| Crystal | Space group | Theory | Result |
|---|---|---|---|
| BiSe₂Y₄ | Cmcm, No. 63 | r²SCAN+rVV10 | interband ε2 (0.5 eV) 62; interband ε2 (0.75 eV) 41; interband ε2 (1 eV) 25; interband ε2 (1.25 eV) 17; interband ε2 (1.5 eV) 14; interband ε2 (2 eV) 11 |
| B₄HfMg | Immm, No. 71 | r2SCAN | interband ε2 (3 eV) 14; interband ε2 (5 eV) 6.4 |
| Ba2Pd4In3Bi | P-4m2 | r2SCAN | interband ε2 (3 eV) 6.3; interband ε2 (5 eV) 5.0 |
| Ba₂InPd₂ | C2/c, No. 15 | r2SCAN | interband ε2 (3 eV) 7.6; interband ε2 (5 eV) 4.3 |
| In₃Ru₂Sc₃ | P6̄2m, No. 189 | r2SCAN | interband ε2 (3 eV) 15; interband ε2 (5 eV) 8.1 |
| Mg2Cu7Al12 | P-6 | r2SCAN | interband ε2 (0.5 eV) 169; interband ε2 (0.75 eV) 86; interband ε2 (1 eV) 59; interband ε2 (1.25 eV) 48; interband ε2 (1.5 eV) 49; interband ε2 (2 eV) 29 |
| CGaMn₂ | R3m, No. 160 | r2SCAN | interband ε2 (0.5 eV) 40; interband ε2 (0.75 eV) 36; interband ε2 (1 eV) 31; interband ε2 (1.25 eV) 22; interband ε2 (1.5 eV) 22; interband ε2 (2 eV) 26 |
| Y3Sc2S7 | C2/m | r2SCAN | interband ε2 (0.5 eV) 4.2; interband ε2 (0.75 eV) 3.8; interband ε2 (1 eV) 4.5; interband ε2 (1.25 eV) 4.0; interband ε2 (1.5 eV) 2.6; interband ε2 (2 eV) 0.50 |
| Ca₂Ir₃Ti | P6₃/mmc, No. 194 | r2SCAN | interband ε2 (0.5 eV) 43; interband ε2 (0.75 eV) 31; interband ε2 (1 eV) 29; interband ε2 (1.25 eV) 34; interband ε2 (1.5 eV) 29; interband ε2 (2 eV) 26 |
| Au₄Ba₂CaSn₃ | P4̄m2, No. 115 | r2SCAN | interband ε2 (0.5 eV) 50; interband ε2 (0.75 eV) 40; interband ε2 (1 eV) 24; interband ε2 (1.25 eV) 20; interband ε2 (1.5 eV) 14; interband ε2 (2 eV) 19 |
| Ac₂BaMn₂O₇ | I4/mmm, No. 139 | r²SCAN+U | interband ε2 (0.5 eV) 2.8; interband ε2 (0.75 eV) 4.1; interband ε2 (1 eV) 2.8; interband ε2 (1.25 eV) 4.9; interband ε2 (1.5 eV) 7.2; interband ε2 (2 eV) 1.7 |
| NbPd4Pt4 | I4/mmm | r2SCAN | interband ε2 (3 eV) 19; interband ε2 (5 eV) 5.8 |
| BaMg₃Rh₂ | P6/mmm, No. 191 | r2SCAN | interband ε2 (3 eV) 10; interband ε2 (5 eV) 2.8 |
| SrMg2Au2 | P4/mmm | r2SCAN | interband ε2 (0.5 eV) 29; interband ε2 (0.75 eV) 37; interband ε2 (1 eV) 45; interband ε2 (1.25 eV) 27; interband ε2 (1.5 eV) 14; interband ε2 (2 eV) 7.0 |
| TiV2C2 | R-3m | r2SCAN | interband ε2 (3 eV) 16; interband ε2 (5 eV) 9.8 |
| Ag₂Mg₁₀Y | Fmmm, No. 69 | r2SCAN | interband ε2 (0.5 eV) 119; interband ε2 (0.75 eV) 65; interband ε2 (1 eV) 38; interband ε2 (1.25 eV) 25; interband ε2 (1.5 eV) 25; interband ε2 (2 eV) 21 |
| Ga₉Rh₂Sr | P6/mmm, No. 191 | r2SCAN | interband ε2 (0.5 eV) 12; interband ε2 (0.75 eV) 19; interband ε2 (1 eV) 22; interband ε2 (1.25 eV) 29; interband ε2 (1.5 eV) 41; interband ε2 (2 eV) 38 |
| YZrNbN3 | P21/m | r2SCAN | interband ε2 (0.5 eV) 39; interband ε2 (0.75 eV) 19; interband ε2 (1 eV) 13; interband ε2 (1.25 eV) 11; interband ε2 (1.5 eV) 10; interband ε2 (2 eV) 7.8 |
| La₄RhRu | C2/c, No. 15 | r2SCAN | interband ε2 (3 eV) 15; interband ε2 (5 eV) 6.2 |
| D022 Al₃V | - | r2SCAN | interband ε2 (0.5 eV) 17; interband ε2 (0.75 eV) 17; interband ε2 (1 eV) 15; interband ε2 (1.25 eV) 16; interband ε2 (1.5 eV) 25; interband ε2 (2 eV) 23 |
| Hf₄ScTi | C2, No. 5 | r2SCAN | interband ε2 (3 eV) 17; interband ε2 (5 eV) 7.1 |
| AgAl₄Ca | C2/m, No. 12 | r2SCAN | interband ε2 (3 eV) 14; interband ε2 (5 eV) 3.6 |
| Au₁₂Cu₃In | P4/mmm, No. 123 | r2SCAN | interband ε2 (3 eV) 9.6; interband ε2 (5 eV) 5.0 |
| K₃O₄Tl₂ | C2/c, No. 15 | r2SCAN | interband ε2 (0.5 eV) 0.28; interband ε2 (0.75 eV) 0.24; interband ε2 (1 eV) 0.48; interband ε2 (1.25 eV) 0.47; interband ε2 (1.5 eV) 0.30; interband ε2 (2 eV) 1.2 |